First-principles data

r2SCAN+rVV10 run on NaIn2GaF6 [Fm-3m] finished: cell volume V = 579.6 Å³, number of formula units Z = 4
LDA run on ordered In0.8Al0.2P [R3m] finished: volume of the conventional unit cell (hexagonal axes, 30 atoms) = 716.2 Å³, volume per atom = 23.87 Å³
PBEsol run on WCu [R-3m] finished: cell volume (hexagonal axes, 6 atoms) = 83.69 Å³
PET-OMat-S (machine-learned potential) run on Mn2ZrWO8 [Amm2] finished: unit-cell volume = 334.3 Å³, number of atoms in the cell = 24
r2SCAN run on delafossite copper(I) gallium oxide finished: volume of the conventional unit cell (hexagonal axes) = 131.3 Å³, number of formula units Z = 3
PBEsol run on ZrPN3 [Amm2] finished: cell volume V (Z = 2) = 145.0 Å³
r2SCAN run on Mn3Fe3Co2Pt2 [P4mm] (remark: doubtful) finished: unit-cell volume = 130.8 Å³, number of formula units Z = 1, volume per atom = 13.08 Å³
LDA run on W2CuPt [P4/mmm] finished: volume of the conventional unit cell (Z = 1) = 56.34 Å³, volume per atom = 14.09 Å³